Calculated properties

compound, space group, method, remark, result
monoclinic AgO₇P₂Sc, "C2, #5", r2SCAN, signs depend on the cell's orientation, piezoelectric constant e14 -0.19 C m⁻²; piezoelectric constant e16 0.51 C m⁻²; piezoelectric constant e21 0.15 C m⁻²; piezoelectric constant e22 -0.01 C m⁻²; piezoelectric constant e23 0.07 C m⁻²; piezoelectric constant e25 0.08 C m⁻²
triclinic O₂₄P₆V₃W, "P1, #1", r²SCAN+U and HSE06, signs depend on the cell's orientation, piezoelectric constant e21 -0.11 C m⁻²; piezoelectric constant e22 0.10 C m⁻²; piezoelectric constant e23 0.12 C m⁻²; piezoelectric constant e24 -0.28 C m⁻²; piezoelectric constant e25 0.27 C m⁻²; piezoelectric constant e26 0.02 C m⁻²
clinobarylite (BaBe₂O₇Si₂), -, r2SCAN, signs depend on the cell's orientation, piezoelectric constant e15 0.04 C m⁻²; piezoelectric constant e24 -0.01 C m⁻²; piezoelectric constant e31 0.32 C m⁻²; piezoelectric constant e32 0.28 C m⁻²; piezoelectric constant e33 0.77 C m⁻²
orthorhombic Gd₂Ti₂O₇ (gadolinium titanate), "Cmc2₁, #36", r²SCAN and HSE06, signs depend on the cell's orientation, piezoelectric constant e15 -1.16 C m⁻²; piezoelectric constant e24 2.03 C m⁻²; piezoelectric constant e31 -0.66 C m⁻²; piezoelectric constant e32 -0.33 C m⁻²; piezoelectric constant e33 -2.99 C m⁻²
Ca2Sn3O8, P63mc, r2SCAN, signs depend on the cell's orientation, piezoelectric constant e15 0.14 C m⁻²; piezoelectric constant e31 0.42 C m⁻²; piezoelectric constant e33 -0.35 C m⁻²
orthorhombic InS₃Sc, "Cmc2₁, #36", r²SCAN+rVV10 and r²SCAN, signs depend on the cell's orientation, piezoelectric constant e15 0.27 C m⁻²; piezoelectric constant e24 0.11 C m⁻²; piezoelectric constant e31 0.24 C m⁻²; piezoelectric constant e32 0.12 C m⁻²; piezoelectric constant e33 -0.02 C m⁻²
orthorhombic Lu₇O₁₂Y, "I2₁2₁2₁, #24", r2SCAN, signs depend on the cell's orientation, piezoelectric constant e14 0.03 C m⁻²; piezoelectric constant e25 0.01 C m⁻²; piezoelectric constant e36 0.01 C m⁻²
NbV2O6, P1, r²SCAN+U and HSE06, signs depend on the cell's orientation, piezoelectric constant e31 -1.00 C m⁻²; piezoelectric constant e32 -0.34 C m⁻²; piezoelectric constant e33 -0.72 C m⁻²; piezoelectric constant e34 -0.33 C m⁻²; piezoelectric constant e35 -0.28 C m⁻²; piezoelectric constant e36 0.06 C m⁻²
tetragonal BeS₂Zn, "I-42d, #122", r2SCAN, signs depend on the cell's orientation, piezoelectric constant e14 0.00 C m⁻²; piezoelectric constant e36 -0.03 C m⁻²
tetragonal ordered Sn₀.₂₅Ge₀.₂₅Si₀.₅, "I-42d, #122", r2SCAN, signs depend on the cell's orientation, piezoelectric constant e14 0.04 C m⁻²; piezoelectric constant e36 0.02 C m⁻²
CaLa2Te4, I-42d, r²SCAN+rVV10 and r²SCAN, signs depend on the cell's orientation, piezoelectric constant e14 -0.25 C m⁻²; piezoelectric constant e36 -0.31 C m⁻²
Gd3Lu13O24, C2, r²SCAN and HSE06, signs depend on the cell's orientation, piezoelectric constant e34 0.02 C m⁻²; piezoelectric constant e36 0.00 C m⁻²
trigonal NiNb₂O₆ (nickel niobate), "P321, #150", r²SCAN+U and HSE06, signs depend on the cell's orientation, piezoelectric constant e11 0.03 C m⁻²; piezoelectric constant e14 0.95 C m⁻²
hexagonal NiO₂ (nickel dioxide), "P6₃mc, #186", r²SCAN+U+rVV10 and r²SCAN+U, signs depend on the cell's orientation, piezoelectric constant e15 0.10 C m⁻²; piezoelectric constant e31 0.01 C m⁻²; piezoelectric constant e33 0.00 C m⁻²
monoclinic Ta₂O₅ (tantalum pentoxide), "Cm, #8", r2SCAN, signs depend on the cell's orientation, piezoelectric constant e31 -0.42 C m⁻²; piezoelectric constant e32 1.01 C m⁻²; piezoelectric constant e33 -1.30 C m⁻²; piezoelectric constant e35 0.33 C m⁻²
rhombohedral ordered Mg₀.₅Cd₀.₅Te₀.₅Se₀.₅, "R3m, #160", r²SCAN+rVV10 and r²SCAN, signs depend on the cell's orientation, piezoelectric constant e15 0.04 C m⁻²; piezoelectric constant e22 0.13 C m⁻²; piezoelectric constant e31 0.09 C m⁻²; piezoelectric constant e33 -0.25 C m⁻²